Calculated properties

trigonal K₃AgMn₂Cl₉ (P3̄m1, #164); r2SCAN+U+rVV10; silver site moment -0.19 μB; manganese site moment 4.27 μB